La4GeSb2 (I-42d) by r2SCAN+rVV10 -> bulk modulus K 50 GPa